First-principles data

We ran LDA on YLuPt2Sb2 (space group P-4m2, No. 115) and found that its alloy formation enthalpy from the F-43m parent compounds YPtSb and LuPtSb is 1.002 meV atom⁻¹.